First-principles data

When LiTl2MoCl6 (R-3m) is calculated with r²SCAN+U+rVV10, the dNN(Mo–Cl) is 2.45 Å, the dNN(Li–Cl) is 2.46 Å and the dNN(Tl–Cl) is 3.44 Å. When Mg3TiPt4 (P4/mmm) is calculated with DFT (r2SCAN), the dNN(Mg–Pt) is 2.72 Å and the dNN(Ti–Pt) is 2.72 Å. When KGa(SeO3)2 (Pnma) is calculated with DFT (r2SCAN), the dNN(Se–O) is 1.70 Å, the dNN(Ga–O) is 1.96 Å and the dNN(K–O) is 2.83 Å. When MnRhAs2 (P-3m1) is calculated with DFT (r2SCAN), the dNN(Rh–As) is 2.53 Å and the dNN(Mn–As) is 2.65 Å. We ran DFT (r2SCAN) on AuAlSn (C2/m) and found that its dNN(Au–Al) is 2.61 Å and its dNN(Au–Sn) is 2.91 Å. We ran DFT (r2SCAN) on MoNi2Au (P4/mmm) and found that its dNN(Mo–Ni) is 2.59 Å and its minimum Au–Au interatomic distance is 2.69 Å. When ScPd4Pt (Cmmm) is calculated with DFT (r2SCAN), the minimum Pd–Pd interatomic distance is 2.76 Å, the dNN(Sc–Pd) is 2.77 Å and the dNN(Pd–Pt) is 2.79 Å. When C20H32MnN6O12 (P-1) is calculated with r²SCAN+rVV10, the dNN(H–O) is 0.98 Å, the dNN(N–H) is 1.05 Å, the dNN(H–C) is 1.09 Å, the dNN(C–O) is 1.24 Å, the dNN(N–C) is 1.33 Å and the dNN(Mn–O) is 2.15 Å. When half-Heusler NbIrSn is calculated with DFT (r2SCAN), the dNN(Ir–Sn) is 2.69 Å and the dNN(Nb–Ir) is 2.69 Å. We ran DFT (r2SCAN) on ScMg2Pd5 (I4/mmm) and found that its dNN(Mg–Pd) is 2.70 Å, its minimum Pd–Pd interatomic distance is 2.82 Å and its dNN(Sc–Pd) is 2.82 Å. We ran DFT (r2SCAN) on Sr2Au6Sn (Fm-3m) and found that its dNN(Au–Sn) is 2.71 Å and its dNN(Sr–Au) is 3.38 Å. We ran r²SCAN+U on MgCoGe2O6 (P-1) and found that its dNN(Ge–O) is 1.71 Å, its dNN(Mg–O) is 2.02 Å and its dNN(Co–O) is 2.05 Å. We ran DFT (r2SCAN) on HfNbSn4 (I4/mcm) and found that its dNN(Hf–Nb) is 2.88 Å and its dNN(Nb–Sn) is 2.96 Å. We ran r²SCAN+U on Pu2OCl3 (C2/m) and found that its dNN(Pu–O) is 2.33 Å and its dNN(Pu–Cl) is 2.84 Å. When Fr2LiEuAt6 (Fm-3m) is calculated with r²SCAN+rVV10, the dNN(Li–At) is 2.99 Å, the dNN(Eu–At) is 3.17 Å and the dNN(Fr–At) is 4.36 Å. When BaLa2Sc2O7 (P42/mnm) is calculated with DFT (r2SCAN), the dNN(Sc–O) is 2.06 Å, the dNN(La–O) is 2.33 Å and the dNN(Ba–O) is 2.78 Å. When Y3Sc2Ge3 (P63/mcm) is calculated with DFT (r2SCAN), the dNN(Y–Ge) is 2.89 Å and the dNN(Sc–Ge) is 2.98 Å. When Y2UPuP4 (P2/m) is calculated with DFT (r2SCAN), the dNN(U–P) is 2.82 Å, the dNN(Y–P) is 2.84 Å and the dNN(Pu–P) is 2.86 Å. When Ca4Pt3 (R-3m) is calculated with DFT (r2SCAN), the dNN(Ca–Pt) is 2.99 Å. When AgBeAsO4 (I-4) is calculated with DFT (r2SCAN), the dNN(Be–O) is 1.63 Å, the dNN(As–O) is 1.69 Å and the dNN(Ag–O) is 2.38 Å. When Ca4ZnIn (C2/c) is calculated with DFT (r2SCAN), the minimum Zn–Zn interatomic distance is 2.97 Å, the dNN(Ca–Zn) is 3.10 Å and the dNN(Ca–In) is 3.31 Å. We ran DFT (r2SCAN) on ScMgPdSn (F-43m) and found that its dNN(Mg–Pd) is 2.93 Å, its dNN(Sc–Pd) is 2.93 Å and its dNN(Sc–Sn) is 2.93 Å. We ran DFT (r2SCAN) on CrNiIr2 (Pmmm) and found that its dNN(Ni–Ir) is 2.61 Å and its dNN(Cr–Ir) is 2.62 Å. We ran DFT (r2SCAN) on Zr7P4 (C2/m) and found that its dNN(Zr–P) is 2.59 Å. We ran DFT (r2SCAN) on BaUO2(PO4)F (P21/c) and found that its dNN(P–O) is 1.51 Å, its dNN(U–O) is 1.79 Å, its dNN(U–F) is 2.39 Å and its dNN(Ba–O) is 2.67 Å. We ran DFT (r2SCAN) on TiRh2 (Cmmm) and found that its dNN(Ti–Rh) is 2.60 Å. We ran r²SCAN+rVV10 on CdGaCl5 (C2/c) and found that its dNN(Ga–Cl) is 2.18 Å and its dNN(Cd–Cl) is 2.50 Å. When Ba4Pd2Pt (I-42d) is calculated with DFT (r2SCAN), the dNN(Ba–Pt) is 3.15 Å and the dNN(Ba–Pd) is 3.16 Å. We ran r²SCAN+rVV10 on CsLiCaCl4 (P21/m) and found that its dNN(Li–Cl) is 2.25 Å, its dNN(Ca–Cl) is 2.69 Å and its dNN(Cs–Cl) is 3.25 Å. We ran r²SCAN+rVV10 on C12H11IO4 (P-1) and found that its dNN(C–H) is 1.08 Å, its dNN(C–O) is 1.22 Å, its minimum C–C interatomic distance is 1.37 Å and its dNN(C–I) is 2.09 Å. When CaCu3Ir4O12 (Im-3) is calculated with DFT (r2SCAN), the dNN(Cu–O) is 1.92 Å, the dNN(Ir–O) is 2.00 Å and the dNN(Ca–O) is 2.62 Å. We ran DFT (r2SCAN) on Rh2IrZn9 (P-1) and found that its dNN(Rh–Zn) is 2.54 Å, its minimum Zn–Zn interatomic distance is 2.57 Å and its dNN(Ir–Zn) is 2.62 Å.